First-principles data

1. Bi1 Sb5 Sn4 in No. 139: r²SCAN+rVV10 Sn 5s PDOS at E_F (states/eV/Sn atom) 0.11, Sn 5p PDOS at E_F (states/eV/Sn atom) 0.24, Bi 6s PDOS at E_F (states/eV/Bi atom) 0.060, Bi 6p PDOS at E_F (states/eV/Bi atom) 0.39, Sb 5s PDOS at E_F (states/eV/Sb atom) 0.036, Sb 5p PDOS at E_F (states/eV/Sb atom) 0.43
2. Fe4 Ge2 Sc1 in No. 136: r2SCAN Sc 3d PDOS at E_F (states/eV/Sc atom) 0.71, Fe 3d PDOS at E_F (states/eV/Fe atom) 0.74, Ge 4s PDOS at E_F (states/eV/Ge atom) 0.013, Ge 4p PDOS at E_F (states/eV/Ge atom) 0.17
3. Cr1 Mo4 Nb1 in No. 123: r2SCAN local magnetic moment on Nb -0.07 μ_B, local magnetic moment on Cr 1.31 μ_B
4. Br6 Ca2 Ge1 in No. 162: r²SCAN+rVV10 E_exf 10.6 meV/Å^2, exfoliation energy E_exf 53 meV/atom, ionisation energy I of the free-standing layer 6.97 eV, monolayer electron affinity 2.90 eV